HfRuGe [Cc, monoclinic], Bi_Ge (next to 3 Hf and 6 Ru), sublattice concentration 1/12 by r2SCAN+SOC → electronic density of states near the Fermi level (within about 0.4 eV) 0.333 states/eV per atom
CaGe2P2 [P42mc, tetragonal] by r²SCAN → occupation n_4s per Ge atom 1.3, VBM-referenced center of mass of the occupied Ge 4s partial DOS -9.73 eV, occupation n_4p per Ge atom 2.6, occupation n_3p per P atom 4.1, VBM-referenced center of mass of the occupied P 3p partial DOS -3.03 eV
Sr2CoN2 [I4/mmm, tetragonal] by r²SCAN → net magnetic moment μ 0.00 μB/atom
NaGaTe2 [I4/mcm, tetragonal], temperature: 300, mass of: Na, mass: 108.0 by Boltzmann equation in r2SCAN+rVV10, with Na's mass set to 108 → orientation-averaged phonon thermal conductivity at 300 K from the Boltzmann transport equation using r²SCAN and a modified mass for one element 0.74 W/mK, largest principal value of the r2SCAN BTE lattice thermal conductivity tensor at 300 K with the mass of one element artificially altered 1.49 W/mK, lattice thermal conductivity along the least conductive direction at 300 K (BTE, r2SCAN, one element's atomic mass modified) 0.36 W/mK, lattice thermal conductivity anisotropy κ_max/κ_min at 300 K with one element's mass changed (BTE, r2SCAN) 4.10, orientationally averaged lattice thermal conductivity κ_l at 300 K with monoisotopic elements and mass substitution on one species (Peierls–Boltzmann equation, r2SCAN) 0.76 W/mK, mean fractional linewidth ⟨Γ/ω⟩ at T = 300 K from the phonon BTE (r2SCAN, one element assigned a different mass) 6.48 %
MgRuSn4 [I4/mcm, tetragonal] by r²SCAN → size of the Ru NMR quadrupolar coupling C_Q 8.02 MHz, highest Ru NQR frequency 2.41 MHz, EFG V_zz (Sn) -8.94 ×10²¹ V/m², EFG asymmetry parameter η at the Sn site 0.70
bixbyite In2O3 [Ia-3, cubic], F_O–Mg_In by HSE06 → net magnetic moment of the defect with charge +1 1 Bohr magnetons, net magnetic moment of the defect with charge 0 0 Bohr magnetons
CsK2CoO2 [I4/mmm, tetragonal] by r2SCAN and HSE06 → static dielectric constant κ 10.6
Ag2ZnSiTe4 [I-4, tetragonal] by AMSET (on r2SCAN's bands) → electron mobility (μ_e) in the PD 942.6 cm²/(V s), hole drift mobility in the photodiode 158.3 cm²/(V s)
NbFe2Ru [F-43m] by r²SCAN → B_0 211 GPa
InAlSb2 [I-42d, tetragonal] by r2SCAN+rVV10 → specific heat (300 K) 0.244 J/(g K)
LiIr2Si [Fm-3m], (210) surface by r²SCAN → work function Φ 3.94 eV
KCuMnTe3 [P21/m, monoclinic] by r2SCAN+rVV10 → mean Bader effective charge Q_B of K 0.79 e, mean Bader effective charge Q_B of Cu 0.19 e, mean Bader effective charge Q_B of Mn 0.94 e, mean Bader effective charge Q_B of Te -0.64 e